First-principles data

NiO2 in R-3m, no. 166 / r²SCAN+U+rVV10 / Ni-site Vzz: -2.06 ×10²¹ V/m² / quadrupole asymmetry parameter for nickel: 0.00 / Ni NQCC (absolute value): 8.06 MHz / highest-frequency Ni NQR line: 4.03 MHz / O-site Vzz: -4.03 ×10²¹ V/m² / quadrupole asymmetry parameter for oxygen: 0.00
KCu(HSeO3)2Br in P2/c / r²SCAN+U / Se-site Vzz: -38.2 ×10²¹ V/m² / quadrupole asymmetry parameter for selenium: 0.28 / Br-site Vzz: 8.76 ×10²¹ V/m² / quadrupole asymmetry parameter for bromine: 0.56 / Br NQCC (absolute value): 65.4 MHz / highest-frequency Br NQR line: 34.4 MHz
Mg4FeO5 in P-1 / r²SCAN+U / Fe-site Vzz: 18.7 ×10²¹ V/m² / quadrupole asymmetry parameter for iron: 0.24
Sc8Ag in I4/mmm, no. 139 / DFT (r2SCAN) / Ag-site Vzz: 7.48 ×10²¹ V/m² / quadrupole asymmetry parameter for silver: 0.00
RbCmW2O8 in C2/c / DFT (r2SCAN) / Rb-site Vzz: 1.74 ×10²¹ V/m² / quadrupole asymmetry parameter for rubidium: 0.62 / Rb NQCC (absolute value): 5.63 MHz / highest-frequency Rb NQR line: 2.99 MHz / W-site Vzz: 31.0 ×10²¹ V/m² / quadrupole asymmetry parameter for tungsten: 0.73
Li3VO4·6H2O in R3, no. 146 / DFT (r2SCAN) / Li-site Vzz: 0.059 ×10²¹ V/m² / quadrupole asymmetry parameter for lithium: 0.71 / Li NQCC (absolute value): 0.057 MHz / highest-frequency Li NQR line: 0.031 MHz / V-site Vzz: -0.83 ×10²¹ V/m² / quadrupole asymmetry parameter for vanadium: 0.00
Sc3NiGa3Sn2 in P-62m, no. 189 / DFT (r2SCAN) / Sc-site Vzz: 0.23 ×10²¹ V/m² / quadrupole asymmetry parameter for scandium: 0.63 / Sc NQCC (absolute value): 1.23 MHz / highest-frequency Sc NQR line: 0.253 MHz / Ni-site Vzz: -0.60 ×10²¹ V/m² / quadrupole asymmetry parameter for nickel: 0.00
RbNaNpBr6 in P-31c, no. 163 / r²SCAN+U / Rb-site Vzz: -0.94 ×10²¹ V/m² / quadrupole asymmetry parameter for rubidium: 0.00 / Rb NQCC (absolute value): 3.03 MHz / highest-frequency Rb NQR line: 1.51 MHz / Na-site Vzz: 0.102 ×10²¹ V/m² / quadrupole asymmetry parameter for sodium: 0.00
RbAgMoCl6 in P312, no. 149 / r²SCAN+U+rVV10 / Mo-site Vzz: 13.8 ×10²¹ V/m² / quadrupole asymmetry parameter for molybdenum: 0.00 / Mo NQCC (absolute value): 7.34 MHz / highest-frequency Mo NQR line: 2.20 MHz / Cl-site Vzz: 10.9 ×10²¹ V/m² / quadrupole asymmetry parameter for chlorine: 0.64
KPt5 in P6/mmm / DFT (r2SCAN) / K-site Vzz: 1.84 ×10²¹ V/m² / quadrupole asymmetry parameter for potassium: 0.00 / K NQCC (absolute value): 2.68 MHz / highest-frequency K NQR line: 1.34 MHz
AuBi2Sb2 in C2/m, no. 12 / r²SCAN+rVV10 / Bi-site Vzz: 3.98 ×10²¹ V/m² / Bi NQCC (absolute value): 40.6 MHz / highest-frequency Bi NQR line: 6.76 MHz / Sb-site Vzz: -6.89 ×10²¹ V/m² / quadrupole asymmetry parameter for antimony: 0.18
antiperovskite Sc3PbB / DFT (r2SCAN) / Sc-site Vzz: -11.7 ×10²¹ V/m² / quadrupole asymmetry parameter for scandium: 0.00 / Sc NQCC (absolute value): 62.5 MHz / highest-frequency Sc NQR line: 13.4 MHz / Pb-site Vzz: 0.00 ×10²¹ V/m² / B-site Vzz: 0.00 ×10²¹ V/m²
BiInTeO6 in P-31c / DFT (r2SCAN) / Bi-site Vzz: -5.16 ×10²¹ V/m² / quadrupole asymmetry parameter for bismuth: 0.00 / Bi NQCC (absolute value): 52.6 MHz / highest-frequency Bi NQR line: 8.77 MHz / In-site Vzz: 8.32 ×10²¹ V/m² / quadrupole asymmetry parameter for indium: 0.00
K3Ag2PdCl9 in P-3m1 / r²SCAN+rVV10 / Ag-site Vzz: 0.50 ×10²¹ V/m² / quadrupole asymmetry parameter for silver: 0.00
Na3Ba2SrBiSb2 in Amm2, no. 38 / r²SCAN+rVV10 / Ba-site Vzz: 9.85 ×10²¹ V/m² / quadrupole asymmetry parameter for barium: 0.06 / Ba NQCC (absolute value): 56.2 MHz / highest-frequency Ba NQR line: 28.1 MHz / Sr-site Vzz: 4.98 ×10²¹ V/m² / quadrupole asymmetry parameter for strontium: 0.01
CrPd2Pt in P4/mmm / DFT (r2SCAN) / Pd-site Vzz: -3.77 ×10²¹ V/m² / quadrupole asymmetry parameter for palladium: 0.61
LiYSiO4 in Pnma, no. 62 / DFT (r2SCAN) / Si-site Vzz: -2.66 ×10²¹ V/m² / quadrupole asymmetry parameter for silicon: 0.78
AgMgZnF6 in C2/c / DFT (r2SCAN) / Ag-site Vzz: -22.0 ×10²¹ V/m² / quadrupole asymmetry parameter for silver: 0.24 / Mg-site Vzz: 0.90 ×10²¹ V/m² / quadrupole asymmetry parameter for magnesium: 0.21 / Mg NQCC (absolute value): 4.31 MHz / highest-frequency Mg NQR line: 1.28 MHz
Y3RhIn5 in P-62m / DFT (r2SCAN) / Y-site Vzz: 2.71 ×10²¹ V/m² / quadrupole asymmetry parameter for yttrium: 0.65 / Rh-site Vzz: 0.47 ×10²¹ V/m² / quadrupole asymmetry parameter for rhodium: 0.00
Pd4GaSn in Pnma, no. 62 / DFT (r2SCAN) / Ga-site Vzz: -1.95 ×10²¹ V/m² / quadrupole asymmetry parameter for gallium: 0.74 / Ga NQCC (absolute value): 8.05 MHz / highest-frequency Ga NQR line: 4.37 MHz / Sn-site Vzz: 13.6 ×10²¹ V/m² / quadrupole asymmetry parameter for tin: 0.33
Sr5Ca2Sn3N2 in Cmmm, no. 65 / DFT (r2SCAN) / Ca-site Vzz: -9.59 ×10²¹ V/m² / quadrupole asymmetry parameter for calcium: 0.01 / Ca NQCC (absolute value): 9.46 MHz / highest-frequency Ca NQR line: 2.03 MHz / N-site Vzz: -0.98 ×10²¹ V/m² / quadrupole asymmetry parameter for nitrogen: 0.10
K2Pt(PO4)2 in P-3, no. 147 / DFT (r2SCAN) / K-site Vzz: -1.59 ×10²¹ V/m² / quadrupole asymmetry parameter for potassium: 0.00 / K NQCC (absolute value): 2.32 MHz / highest-frequency K NQR line: 1.16 MHz / P-site Vzz: -2.46 ×10²¹ V/m² / quadrupole asymmetry parameter for phosphorus: 0.00
Ba3Pd4Ge2 in C2/m / DFT (r2SCAN) / Ge-site Vzz: 3.06 ×10²¹ V/m² / quadrupole asymmetry parameter for germanium: 0.24 / Ge NQCC (absolute value): 14.5 MHz / highest-frequency Ge NQR line: 2.40 MHz
CaGaB3O7 in Cmme, no. 67 / DFT (r2SCAN) / Ca-site Vzz: -2.96 ×10²¹ V/m² / quadrupole asymmetry parameter for calcium: 0.95 / Ca NQCC (absolute value): 2.92 MHz / highest-frequency Ca NQR line: 0.565 MHz / Ga-site Vzz: -9.35 ×10²¹ V/m² / quadrupole asymmetry parameter for gallium: 0.72